With the study of doping limits (r2SCAN+rVV10, against HSE06's band edges), we obtain for NaCl-type barium selenide a p-type doping limit above the valence-band top of -0.48 eV, a n-type doping limit below the conduction-band bottom of -1.68 eV and a higher doping limit of -0.48 eV. Calculations on RbLuSe2 (P63/mmc) with the study of doping limits (r2SCAN+rVV10, against HSE06's band edges) yield a p-type doping limit above the valence-band top of -0.61 eV and a n-type doping limit below the conduction-band bottom of -0.71 eV. Calculations on K₃Cu₃SeS₂ (Cmcm, No. 63) with the study of doping limits (r2SCAN+rVV10, against HSE06's band edges) yield a p-type doping limit above the valence-band top of -1.30 eV and a n-type doping limit below the conduction-band bottom of 1.01 eV.